| compound | symmetry | system | method | remark | heat of formation [eV atom⁻¹] | experiment |
|---|---|---|---|---|---|---|
| Hf2ZrTa3Mn6 | Cmmm | - | optB88-vdW | doubtful: it includes the strain energy of another functional's geometry | -0.22 | - |
| Co6GaAl5 | Cmmm | - | AM05 | doubtful: it includes the strain energy of another functional's geometry | -0.59 | - |
| Hf2ZrP | Cmcm | - | r²SCAN | - | -0.89 | - |
| CuAgAu4Zn2 | R-3m | - | r²SCAN | - | -0.13 | - |
| RhAl15Bi8As8 | C2 | - | r²SCAN+rVV10 | - | -0.21 | - |
| Dy3Ag4Sn4 | Immm | - | r²SCAN | - | -0.54 | - |
| MnCo3 | P-6m2 | - | HSE | doubtful: it includes the strain energy of another functional's geometry | 0.37 | - |
| K2CaPbI6 | Fm-3m | - | PBEsol+D3(BJ) | doubtful: it includes the strain energy of another functional's geometry | -1.66 | - |
| BaLaBS4 | P21/m | - | r²SCAN | - | -1.84 | - |
| Ti3Ru2Ir | I4/mmm | I4/mmm order with 56% unlike pairs | r²SCAN | - | -0.88 | - |
| LaAgZnAl | F-43m | - | r²SCAN | - | -0.31 | - |
| Mg2Ga2S5 | - | sheet | rVV10 | - | -1.14 | - |
| TiNi2Si2 | I4/mmm | - | HSE | - | -0.66 | - |
| Mn6FeCoNi4 | I4/mmm | - | r²SCAN | - | -0.21 | - |
| Sr2ZrGe4O12 | P4/nbm | - | r²SCAN | - | -2.44 | - |
| RbLa9Ir4O24 | I4/m | - | r²SCAN | - | -2.64 | - |
| ZnO | Pm-3n | - | r²SCAN | - | -1.53 | ZnO (zincite, P63mc): formation enthalpy = -348.28 kJ/mol (298 K) |
| TaNiSi2 | Cmcm | - | optB86b-vdW | doubtful: it includes the strain energy of another functional's geometry | -0.28 | - |
| InTiSnI6 | C2 | - | r²SCAN+U+rVV10 | - | -0.66 | - |
| WTi3C4 | P-6m2 | - | PET-OMAD-S (machine-learned potential) | - | -0.21 | - |
| Hf2Zr4Pt3Rh3 | Pmmn | 2 + 2 superlattice | r²SCAN | - | -1.07 | - |
| C12H12CuN2O7S | P-1 | - | r²SCAN+rVV10 | - | -0.46 | - |
| BaPdH2 | R-3m | - | GGA-PBEsol | - | -0.47 | - |
| HfScGa4 | Pmma | 2 + 2 superlattice | SevenNet-0 (machine-learned potential) | - | -0.46 | - |
| CsAlSi | P-6m2 | - | RPA@r²SCAN | - | -0.10 | - |
| Sr2MgSb2 | Cmc21 | - | HSE | - | -1.07 | - |
| PdZn3N | Pm-3m | - | GGA-PBEsol | - | 0.14 | - |
| Sc5HfAl3 | P63/mcm | - | r²SCAN | - | -0.35 | - |
| beta-LiUO2(AsO4) | - | - | r²SCAN | - | -2.41 | - |
| La2Ru2CP2 | C2/m | - | r²SCAN | - | -1.02 | - |
| YGe2TaO8 | I-4m2 | - | SCAN | - | -2.60 | - |
| CsRb2H3 | P-3m1 | - | r²SCAN+rVV10 | - | -0.28 | - |